crystal, space group, functional, result
KLiMg11O10F4, P-3m1, r²SCAN, unit cell volume (Z = 2) 559.4 Å³
LaYAl2O6, R32, PBE, unit cell volume (hexagonal axes) 323.7 Å³; number of formula units Z 3
MoSTe, R3m, SevenNet-0+D3(BJ) (machine-learned potential), "unit cell volume (hexagonal axes, Z = 3) 184.3 Å³"
Na2MnH2O, Cmc21, r²SCAN, unit cell volume 355.4 Å³; number of formula units Z 4